DFT results

MgPtI6 in P-31m was studied in r2SCAN+rVV10, where its magnetic moment equals 0.00 μB/atom. Within DFT-HSE06, Pb2ZrTiO6 in R3 is found to have a magnetic moment of 0.00 μB/atom.